First-principles data

Formula & Symmetry & Functional & Result \\
\hline
Ca$_2$PbNpO$_6$ & R3 & r²SCAN & effective hole mass parallel to the ab plane 27 mₑ; hole eff. mass (c direction) 12 mₑ \\
CoSbP & Pbca & r²SCAN & m$_h$* along b 0.32 mₑ; hole eff. mass (c direction) 0.55 mₑ; hole effective mass along a 0.55 mₑ \\
Na$_2$Ca$_3$PuS$_6$ & C2/m & r²SCAN & hole mass 5° off the ab-plane normal 0.70 mₑ; valence-band hole effective mass at an angle of 5° to a 2.1 mₑ; m$_h$* along b 2.2 mₑ \\
C$_3$H$_4$N$_2$S & Pbca & r2SCAN+rVV10 & m$_h$* along b 3.2 mₑ; hole eff. mass (c direction) 7.5 mₑ; hole effective mass along a 9.4 mₑ \\
Sr$_4$HfN$_4$ & P$\bar{1}$ & r²SCAN & effective mass of holes in a direction inclined at 19° to [110] 1.5 mₑ; effective mass of holes in a direction inclined at 12° to [1$\bar{1}$0] 1.8 mₑ; hole band mass in a direction inclined at 2° to [001] 3.2 mₑ \\
Rb$_3$Sr$_2$TaO$_6$ & C2/m & r²SCAN & valence-band hole effective mass at an angle of 4° to a 3.4 mₑ; m$_h$* along b 4.8 mₑ; hole mass 4° off the ab-plane normal 9.2 mₑ \\
BaNi$_2$(PO$_4$)$_2$ & R$\bar{3}$ & r2SCAN+U & effective hole mass parallel to the ab plane 3.3 mₑ \\
RbMg(NH)(NH$_2$) & Pnma & r2SCAN+rVV10 & m$_h$* along b 0.69 mₑ \\
La$_2$AlN$_3$ & C2/c & r²SCAN & hole mass 19° off the ab-plane normal 0.89 mₑ; valence-band hole effective mass at an angle of 19° to a 1.7 mₑ; m$_h$* along b 1.8 mₑ \\
Na$_3$Tl$_3$FeBr$_8$ & C2/m & r2SCAN+U+rVV10 & hole mass 10° off the ab-plane normal 0.54 mₑ; m$_h$* along b 2.3 mₑ; valence-band hole effective mass at an angle of 10° to a 3.6 mₑ \\
CsTbMgTe$_3$ & Cmcm & r2SCAN+rVV10 & hole effective mass along a 0.24 mₑ; hole eff. mass (c direction) 1.5 mₑ; m$_h$* along b 2.6 mₑ \\
C$_5$H$_6$ClN$_3$O$_3$ & P2$_1$/c & r2SCAN+rVV10 & effective mass of holes in a direction inclined at 7° to [10$\bar{1}$] 4.7 mₑ; m$_h$ at 26° to the (100) plane normal 14 mₑ; m$_h$* along b 29 mₑ \\
Ca$_2$(O$_2$)Cl$_2$ & C2/m & r2SCAN+rVV10 & hole effective mass along a 1.4 mₑ; m$_h$* along b 2.8 mₑ \\
BaSr2TeO6 & R-3 & r²SCAN & effective hole mass parallel to the ab plane 2.5 mₑ; hole eff. mass (c direction) 3.6 mₑ \\
Gd$_3$MoO$_7$ & P2$_1$2$_1$2$_1$ & r2SCAN+U & m$_h$* along b 2.3 mₑ; hole eff. mass (c direction) 12 mₑ; hole effective mass along a 23 mₑ \\
RbAgSe$_4$ & P2$_1$2$_1$2$_1$ & r2SCAN+rVV10 & hole effective mass along a 1.3 mₑ; hole eff. mass (c direction) 2.1 mₑ; m$_h$* along b 10 mₑ \\
Na$_4$Zr$_2$TiO$_4$(CO$_3$)$_4$ & C2/c & r²SCAN & m$_h$* normal to the bc plane 5.1 mₑ; m$_h$* along b 11 mₑ; hole eff. mass (c direction) 14 mₑ \\
HoBi2O4Cl & P4/mmm & r²SCAN & effective hole mass parallel to the ab plane 0.96 mₑ; hole eff. mass (c direction) 1.3 mₑ \\
CsKMgH$_4$ & Cmcm & r²SCAN & hole eff. mass (c direction) 1.1 mₑ; hole effective mass along a 1.5 mₑ; m$_h$* along b 13 mₑ \\
K$_2$NaPbF$_6$ & P2$_1$/c & r²SCAN & m$_h$* along b 5.3 mₑ; hole effective mass along a 7.1 mₑ; m$_h$* (⊥ ab plane) 38 mₑ \\
InSbTe$_3$ & R3m & r2SCAN+rVV10 & effective hole mass parallel to the ab plane 0.37 mₑ; hole eff. mass (c direction) 0.44 mₑ \\
Sr$_2$Ca$_2$Bi$_2$Se & I4/mmm & r2SCAN+rVV10 & effective hole mass parallel to the ab plane 1.2 mₑ; hole eff. mass (c direction) 0.17 mₑ \\
RbKMg2H6 & P4/mmm & r²SCAN & effective hole mass parallel to the ab plane 0.75 mₑ; hole eff. mass (c direction) 0.76 mₑ \\
Co(NH$_3$)$_6$(SeCN)Cl$_2$ & C2/m & r2SCAN+rVV10 & m$_h$* along b 1.8 mₑ; hole effective mass along a 6.1 mₑ \\